First-principles data

According to GGA-PBEsol, monoclinic Nb₃O₈Pt (Cm) has a volume of the conventional unit cell (Z = 2) of 328.6 Å³.